Simulation summary

tetragonal Ba4ZrTi3O12 [I4mm, no. 107] was studied in r2SCAN with the gap of HSE06, with independent particles, where its maximum refractive index over all polarization directions at a wavelength of 633 nm equals 2.26.